Simulation summary

Task: estimate the r²SCAN result for orthorhombic MgAlB14.
Answer: V/N 8 Å3/atom

Task: estimate the r²SCAN result for Ca8CuN2 (No. 12).
Answer: V/N 28 Å3/atom

Task: estimate the r²SCAN result for MgSc2O4 (No. 64).
Answer: V/N 11 Å3/atom

Task: estimate the r2SCAN+rVV10 result for Rb6AuH3Cl2 (C2/m).
Answer: V/N 32 Å3/atom